Computed values

Crystal	Space group	Case	Method	Result
Sr$_{2}$ZnN$_{2}$	I4/mmm	-	r2SCAN+rVV10	mass per unit volume 4.76 g/cm^3; signed distance to the hull of all other phases (positive above) -149 meV/atom; cohesive energy E$_{c}$ 3.80 eV/atom
Ta$_{2}$Be$_{3}$Sb	P6$_{3}$/mmc	-	r2SCAN	V/N 13.4 A^3/atom
Cs$_{2}$LiYSb$_{2}$	Ibam	-	r2SCAN	total magnetic moment per atom 0.00 μ_B/atom
PdAuSn	I4/mmm	on the lattice of CuAuSn	WC	electronic DOS in a window of about ±0.2 eV centered on the Fermi energy 0.436 states/eV per atom